r2SCAN+rVV10 with HSE06 band edges gives Vac(Se) in Y2Se3 (Fddd) (crystallographic site 16e at (0.37, 0.12, 0.12), synthesis conditions most favoring the defect) (remark: further charges may be stable) a formation energy with Fermi level in mid gap of 1.06 eV.

r2SCAN with HSE06 band edges gives S(i) in Mg3SeS2 (Immm) (Δμ at the growth limit of lowest defect ΔHf) a formation energy with Fermi level in mid gap of 2.42 eV.